Compound, Space group, Case, Theory, Remark, Result
CaRuO3, "P6322, No. 182", -, r2SCAN, -, electron occupation of the 4d subshell per ruthenium atom 6.0; normalized first moment of the occupied Ru 4d projected density of states about EF -3.78 eV; electron occupation of the 2p subshell per oxygen atom 5.0; normalized first moment of the occupied O 2p projected density of states about EF -4.14 eV
Sr2YCu3O7, "Pmmm, No. 47", -, r2SCAN, -, bulk modulus B 140 GPa
Sr2Pd4Ge3P, "P-4m2, No. 115", -, r2SCAN, -, electron occupation of the 4d subshell per palladium atom 9.3; normalized first moment of the occupied Pd 4d projected density of states about EF -3.60 eV; electron occupation of the 4s subshell per germanium atom 1.6; normalized first moment of the occupied Ge 4s projected density of states about EF -8.71 eV; electron occupation of the 4p subshell per germanium atom 3.0; normalized first moment of the occupied Ge 4p projected density of states about EF -3.06 eV
MoO3-II, "P21/m, No. 11", "substitutional F impurity at the O site, atomic position 2e: 0.6, 0.25, 0.18", HSE06, -, "spectral width of the emission at room temperature (h⁺ capture, initial q = 0) 0.57 eV"
BaCoF5, "P212121, No. 19", -, r2SCAN+U, -, elastic tensor component C11 41.7 GPa; elastic tensor component C12 36.0 GPa; elastic tensor component C13 25.5 GPa; elastic tensor component C22 77.6 GPa; elastic tensor component C23 32.2 GPa; elastic tensor component C33 117 GPa
Hf3N4, C2/m, "Hf vacancy, site 2a at 0 0 0", r2SCAN with HSE06 band edges, -, number of unpaired electrons per defect of charge +2 0.00; number of unpaired electrons per defect of charge +1 1; number of unpaired electrons per defect of charge 0 0.00; number of unpaired electrons per defect of charge -4 0.00
Tl2CdGeTe4, "I-42m, No. 121", -, r2SCAN+rVV10, -, distance to the convex hull 0.0 meV/atom; cohesive energy per atom 2.84 eV atom⁻¹; calculated density 7.24 g cm⁻³; E_form (SOC) -0.293 eV atom⁻¹
Si4N5, "R-3, No. 148", -, r2SCAN, -, atomic volume 11.5 Å³/atom
Mg3BN3, "P4/mmm, No. 123", "missing N atom, 1c site (0.5, 0.5, 0)", r2SCAN with HSE06 band edges, further charges may be stable, number of unpaired electrons per defect of charge +3 0.00; number of unpaired electrons per defect of charge +2 1; number of unpaired electrons per defect of charge +1 0.00
NpO2(NO3)2·3H2O, "P-1, No. 2", -, r2SCAN+rVV10, -, formation energy from the elements -1.21 eV atom⁻¹
amorphous Si0.66Ba0.18Al0.16O0.551N0.793, -, -, r2SCAN+rVV10, a learned potential made the glass, mass density (ρ) 3.53 g cm⁻³
SrCuF4, "Cmc21, No. 36", -, r2SCAN+U, -, maximum sphere-projected spin moment 0.80 μ_B; ΔE (lowest non-altermagnetic order minus lowest altermagnetic order) -11 meV per magnetic atom
amorphous Al49Si39La12 oxide, -, -, r2SCAN, a learned potential made the glass, per-atom formation energy -3.116 eV atom⁻¹
NiCu5, C2/m, -, r2SCAN, -, CIELAB lightness 84; CIELAB red-green coordinate a* 0.00; yellowness (b*) 5; chroma C* 5
AlB2-type YbSi2, -, -, r2SCAN, -, plasma frequency 3.88 eV; root mean square (RMS) electron velocity on the Fermi surface 5.17 ×10⁵ m/s; ρλ 18.1 ×10⁻¹⁶ Ω m²; minimum plasma frequency 3.24 eV; largest intraband plasma frequency 4.16 eV; ρλ along the most favorable axis 16.4 ×10⁻¹⁶ Ω m²
Fe6NiRh5, "Immm, No. 71", -, r2SCAN, -, Bader volume averaged over Fe sites 10.4 Å3; Bader volume averaged over Ni sites 12.4 Å3; Bader volume averaged over Rh sites 16.5 Å3
Y4Pd5Pt, "C2/m, No. 12", -, r2SCAN, -, Im ε_inter at ħω = 3 eV 11; Im ε_inter at ħω = 5 eV 6.6
NbPd2Al3, P4/mmm, -, r2SCAN, -, Re εr at 633 nm wavelength -3.5; imaginary permittivity ε″ at 633 nm 22
Y5AgS8, "I-4, No. 82", -, r2SCAN, -, average electron effective mass 1.30 m0
Sc3ZrS4, "P2/c, No. 13", -, r2SCAN, -, mean Bader effective charge QB of Sc 1.63 e; mean Bader effective charge QB of Zr 1.63 e; mean Bader effective charge QB of S -1.63 e
TeO3, "Pnna, No. 52", -, r2SCAN, -, average longitudinal optical (LO) phonon energy 72 meV
Tl2CeUO6, "Fm-3m, No. 225", -, r2SCAN, -, energy separation ΔE to the next valence band 0.47 eV
beta-KCeF4, -, -, r2SCAN+U, -, atomic volume 15.5 Å³/atom
Na5ReO6, "C2/m, No. 12", -, r2SCAN, without LO-TO splitting, highest-frequency Γ mode without LO–TO splitting 772 cm-1